DFT results

Na2NiO2 (sodium nickel oxide) (No. 166), lattice fixed to that of Ag2NiO2 by r²SCAN → electronic density of states near the Fermi level (within about 0.2 eV) 0.406 states/eV per atom, spin polarization around the Fermi energy 79.83 %, maximum site-projected spin moment 1.203 μ_B
La2Ir3RhGe4 (lanthanum iridium rhodium germanide) (No. 115), at 5 GPa by r²SCAN (remark: doubtful: the k-mesh, or the interpolation on it, may be too coarse) → electronic density of states near the Fermi level (within about 0.2 eV) 0.521 states/eV per atom
ZrTiMo2Si2 (zirconium titanium molybdenum silicide) (No. 99) by revTPSS → electronic density of states near the Fermi level (within about 0.2 eV) 0.649 states/eV per atom
Ti2Ru3 intermetallic (No. 139) by r²SCAN+SOC → electronic density of states near the Fermi level (within about 0.2 eV) 0.703 states/eV per atom
Ta2MoS4Te2 (No. 156) by DFT-LDA → electronic density of states near the Fermi level (within about 0.2 eV) 0.717 states/eV per atom
Ga4PSb3 (No. 8), (001) biaxial strain, ε = -0.8% by r²SCAN → electronic density of states near the Fermi level (within about 0.2 eV) 0.016 states/eV per atom, elastic strain energy 1.231 meV/atom, average in-plane stress (σxx + σyy)/2 (tensile > 0) -0.948 GPa
Co2AsTe2, two-dimensional structure, 2L, parallel, top-layer Te over bottom-layer Co by HSE06+D3(BJ) → electronic density of states near the Fermi level (within about 0.2 eV) 0.168 states/eV per atom
Cu4P (copper phosphide) (No. 87) by DFT-LDA → electronic density of states near the Fermi level (within about 0.2 eV) 0.283 states/eV per atom
PdRuF6 (R-3), +0.5% biaxial strain in the (0001) plane by GGA-PBEsol (remark: doubtful: two programs disagree under PBEsol) → electronic density of states near the Fermi level (within about 0.2 eV) 0.767 states/eV per atom
LaIr2Ga2 intermetallic (No. 139) by r²SCAN+SOC → electronic density of states near the Fermi level (within about 0.2 eV) 0.438 states/eV per atom
Cu2GeTe3 (No. 44), (010) biaxial strain, ε = -1% by r²SCAN-L → electronic density of states near the Fermi level (within about 0.2 eV) 0.158 states/eV per atom
SnCdSeTe (No. 47), at 2 GPa by HLE17 → electronic density of states near the Fermi level (within about 0.2 eV) 0.138 states/eV per atom
In4AsP3 (No. 221) by LDA (VWN) → electronic density of states near the Fermi level (within about 0.2 eV) 0.593 states/eV per atom
Fe3Si4 (iron silicide) (No. 12), (010) slab, slab thickness = 3.6 Å by r²SCAN+rVV10 → electronic density of states near the Fermi level (within about 0.2 eV) 0.522 states/eV per atom, spin polarization around the Fermi energy -25.72 %, maximum site-projected spin moment 2.660 μ_B
MgScCu2 intermetallic (No. 225) by DFT-LDA → electronic density of states near the Fermi level (within about 0.2 eV) 0.660 states/eV per atom, ⟨vF⟩ 5.021 10⁵ m/s
MgCu5 intermetallic (No. 191) by WC → electronic density of states near the Fermi level (within about 0.2 eV) 0.338 states/eV per atom
BaCuTeO6 (P312) by GGA-PBEsol → electronic density of states near the Fermi level (within about 0.2 eV) 0.556 states/eV per atom, GH 33.53 GPa, aggregate Young's modulus Y (VRH) 89.56 GPa, elastic stiffness constant C11 166.7 GPa, elastic stiffness constant C12 89.67 GPa, elastic stiffness constant C13 55.29 GPa
Pt8Li intermetallic (No. 139), lattice fixed to that of Pt8Cu by r²SCAN+SOC → electronic density of states near the Fermi level (within about 0.2 eV) 0.955 states/eV per atom
Cu4GeTe5 (No. 166), lattice fixed to that of Sn4GeTe5 by optB88-vdW (remark: doubtful) → electronic density of states near the Fermi level (within about 0.2 eV) 0.744 states/eV per atom
Mn2Fe3Ni2 intermetallic (No. 107), (110) biaxial strain, ε = -2% by r²SCAN (remark: doubtful: the average over energy may be far from the value at the Fermi level itself, and can even change the other way) → electronic density of states near the Fermi level (within about 0.2 eV) 0.895 states/eV per atom
Ca6AlSnO2 (Fm-3m), +3% biaxial strain in the (001) plane, other dimensions held by vdW-DF → electronic density of states near the Fermi level (within about 0.2 eV) 0.570 states/eV per atom
LaCuZnAl2 intermetallic (No. 119) by BLYP → electronic density of states near the Fermi level (within about 0.2 eV) 0.472 states/eV per atom
PdNiGe2 (palladium nickel germanide) (No. 11), -2.4% [001] uniaxial strain by GGA-PBEsol → electronic density of states near the Fermi level (within about 0.2 eV) 0.312 states/eV per atom, elastic strain energy 3.046 meV/atom, uniaxial stress (+ tensile, − compressive) -2.721 GPa
Ni2AuCd intermetallic (No. 123) by HSE12s → electronic density of states near the Fermi level (within about 0.2 eV) 0.300 states/eV per atom, ⟨vF⟩ 6.436 10⁵ m/s
TiNbMo4 intermetallic (No. 216) by DFT-LDA → electronic density of states near the Fermi level (within about 0.2 eV) 0.882 states/eV per atom
Pb2TcO4 (lead technetium oxide) (No. 139) by r²SCAN → electronic density of states near the Fermi level (within about 0.2 eV) 0.282 states/eV per atom
Ti4Nb2Mo intermetallic, (001)-cut slab, ~12 Å slab cut parallel to {11-20} of the hexagonal parent structure, with Ta occupying the outermost Nb sites by HSE → electronic density of states near the Fermi level (within about 0.2 eV) 1.017 states/eV per atom
Pt2AuAl intermetallic (No. 123) by HSE → electronic density of states near the Fermi level (within about 0.2 eV) 0.191 states/eV per atom
B2 RuAl (Pm-3m), +0.75% biaxial strain in the (110) plane by GGA-PBEsol → electronic density of states near the Fermi level (within about 0.2 eV) 0.790 states/eV per atom, ⟨vF⟩ 5.601 10⁵ m/s, elastic strain energy 1.958 meV/atom, average in-plane stress (σxx + σyy)/2 (tensile > 0) 3.093 GPa
D019 WIr3 by HISS (remark: doubtful) → electronic density of states near the Fermi level (within about 0.2 eV) 0.340 states/eV per atom
rock-salt CdTe (Fm-3m) by DFT-LDA → electronic density of states near the Fermi level (within about 0.2 eV) 0.508 states/eV per atom, ⟨vF⟩ 5.713 10⁵ m/s
La2Ir2Pt2P3 (I-4m2), (100) surface, 6.1 Å film by r²SCAN+SOC → electronic density of states near the Fermi level (within about 0.2 eV) 0.551 states/eV per atom